{"formula": "Y2CuGa", "sg": "#123", "xc": "PBEsol", "conventional cell volume [Å³]": 84.34, "number of formula units Z": 1}
{"formula": "WC-type molybdenum mononitride", "xc": "r2SCAN+rVV10", "volume of the conventional unit cell [Å³]": 20.04, "number of formula units Z": 1}
{"formula": "HgGa4Sb4Te", "sg": "#8", "xc": "r2SCAN+rVV10", "unit-cell volume [Å³]": 591.6, "number of atoms in the cell": 20}
{"formula": "SnGeTe2", "sg": "R-3m", "xc": "r2SCAN", "volume of the unit cell (hexagonal axes) [Å³]": 352.2, "number of formula units Z": 3}
{"formula": "FeCoSi", "sg": "#62", "xc": "PBEsol", "conventional cell volume [Å³]": 124.0, "number of atoms in the cell": 12}
{"formula": "H4CdZnO4", "sg": "P2/m", "xc": "rev-vdW-DF2", "conventional cell volume [Å³]": 91.01, "number of formula units Z": 1}
{"formula": "LaC8", "sg": "#191", "xc": "MACE-MPA-0 (machine-learned potential)", "cell volume [Å³]": 103.1, "number of formula units Z": 1}
{"formula": "LiAlSe2 (lithium aluminum selenide)", "sg": "#160", "xc": "r2SCAN", "unit cell volume (hexagonal axes) [Å³]": 276.4, "number of formula units Z": 3, "volume per atom [Å³]": 23.04}
{"formula": "MgSiB3", "sg": "#164", "xc": "r2SCAN+rVV10", "volume of the conventional unit cell [Å³]": 116.2, "number of formula units Z": 2}
{"formula": "BaSc2As2", "sg": "#139", "xc": "r2SCAN", "unit cell volume [Å³]": 271.5, "number of atoms in the cell": 10}
{"formula": "AlB2Sb3", "sg": "#42", "xc": "LDA", "volume of the conventional unit cell (24 atoms) [Å³]": 572.4}
{"formula": "NbMo3Se7Te", "sg": "#156", "xc": "r2SCAN+D3(BJ)", "cell volume V [Å³]": 256.3, "number of atoms in the cell": 12}
{"formula": "Hg2SnSiP4", "sg": "I-42m", "xc": "HSE06", "cell volume V [Å³]": 369.9, "number of atoms in the cell": 16, "volume per atom [Å³]": 23.12}
{"formula": "Al2PCl2Br", "sg": "#10", "xc": "r2SCAN+rVV10", "cell volume V (Z = 2) [Å³]": 316.1}
{"formula": "RbZnP", "sg": "#194", "xc": "r2SCAN+rVV10", "cell volume [Å³]": 153.8, "number of formula units Z": 2, "volume per atom [Å³]": 25.64}
{"formula": "MnP-type PdSi", "sg": "Pnma", "xc": "PET-OMat-S (machine-learned potential)", "volume of the conventional unit cell (8 atoms) [Å³]": 120.4}
{"formula": "SrMg2AuGa", "sg": "I4mm", "xc": "r2SCAN", "conventional cell volume [Å³]": 239.0, "number of atoms in the cell": 10}
{"formula": "Co3Pt3C", "sg": "#227", "xc": "PBE", "unit cell volume [Å³]": 1400, "number of formula units Z": 16}
{"formula": "LaY2In", "sg": "P4/mmm", "xc": "HSE12s", "cell volume V (4 atoms) [Å³]": 127.5}
{"formula": "Cu2In2STe3", "sg": "#5", "xc": "PBEsol", "unit cell volume [Å³]": 433.7, "number of formula units Z": 2}
{"formula": "WCu", "sg": "#194", "xc": "PET-MAD-S 1.6 (machine-learned potential)", "unit cell volume [Å³]": 59.79, "number of atoms in the cell": 4, "volume per atom [Å³]": 14.95}
{"formula": "ordered Cd0.75Hg0.25S0.75Se0.25", "sg": "#38", "xc": "PBEsol+U", "unit-cell volume (16 atoms) [Å³]": 413.5}
{"formula": "K2Co(SeO3)2", "sg": "#166", "xc": "r2SCAN+U", "unit cell volume (hexagonal axes) [Å³]": 490.1, "number of formula units Z": 3}
{"formula": "W2Mo2BP", "sg": "P21", "xc": "PBEsol", "unit cell volume [Å³]": 165.7, "number of atoms in the cell": 12, "volume per atom [Å³]": 13.81}